First-principles data

Ag2Lu (P6_222)
functional: DFT-r2SCAN
cell volume V (Z = 3): 184.6 Å³

SnHgPb3S5 (R3m)
functional: DFT-r2SCAN
cell volume V (hexagonal axes, Z = 3): 751.1 Å³

Cs8NiPt3As8 (C2/m)
functional: DFT-HSE06
cell volume V (40 atoms): 1372 Å³

Lu2S (P6_3mc)
functional: DFT (LDA)
cell volume V (Z = 2): 131.4 Å³

Cu2Pt2Y (I4/mmm)
functional: MACE-MPA-0 (machine-learned potential)
cell volume V (10 atoms): 175.8 Å³
volume per atom: 17.58 Å³

Bi-II
functional: SCAN
remark: doubtful
cell volume V (4 atoms): 132.1 Å³

LiBF4 (Cmcm)
functional: DFT-PBE
remark: doubtful
cell volume V: 280.9 Å³
number of formula units Z: 4
volume per atom: 11.70 Å³

MoYSi (P4/nmm)
functional: SevenNet-l3i5 (machine-learned potential)
cell volume V: 120.5 Å³
number of atoms in the cell: 6

ZnS2 (Pa-3)
functional: DFT-PBEsol
cell volume V: 204.5 Å³
number of formula units Z: 4

L12 Ni3Fe (Pm-3m)
functional: DFT-r2SCAN
cell volume V (Z = 1): 43.39 Å³
volume per atom: 10.85 Å³

AlMn2B2 MAB phase
functional: MACE-MPA-0 (machine-learned potential)
cell volume V (10 atoms): 90.40 Å³

La2GaAl5 (Amm2)
functional: DFT-r2SCAN
cell volume V: 356.8 Å³
number of formula units Z: 2
volume per atom: 22.30 Å³